Calculated properties

DFT (r2SCAN) run on Cu9H2O20P4 [P-1], (01-1) slab, O termination above Cu, from the bulk band edges finished: surface electron affinity = 5.27 eV
DFT (r2SCAN) run on B2Nb5Zn [I4/mcm] finished: field gradient Vzz (Zn) = 1.00 ×10²¹ V/m², field gradient's asymmetry (Zn) = 0.00, quadrupole coupling size (Zn) = 2.94 MHz, highest NQR line (Zn) = 0.882 MHz, field gradient Vzz (B) = 0.48 ×10²¹ V/m², field gradient's asymmetry (B) = 0.20
DFT (r2SCAN) run on MnPd3 [I4/mmm] finished: nearest neighbours (Mn–Pd) = 2.76 Å, nearest neighbours (Pd–Pd) = 2.76 Å
DFT (r2SCAN) run on Sc3Fe8Al [R3m] finished: net magnetic moment = 0.00 μB/atom
DFT-PBEsol run on C5Si4Zr [I-4], at the lattice parameters of TiSi4C5 finished: calculated band gap = 1.71 eV
DFT (r2SCAN) run on Ba2GaPd3Sn4 [P-4m2] finished: colour CIELAB (L*) = 80, colour CIELAB (a*) = 1, colour CIELAB (b*) = 17, colour CIELAB (C*) = 17
DFT (r2SCAN) run on Zr2Be17 [R-3m] finished: net magnetic moment = 0.00 μB/atom
r²SCAN+rVV10 run on Os3H2C8O8S2 [C2/c] finished: electrons per atom (filled shells, Os 5d) = 6.7, band centre from the valence band top (filled shells, Os 5d) = -2.91 eV, electrons per atom (filled shells, H 1s) = 1.1, band centre from the valence band top (filled shells, H 1s) = -3.55 eV, electrons per atom (filled shells, C 2p) = 2.1, band centre from the valence band top (filled shells, C 2p) = -5.96 eV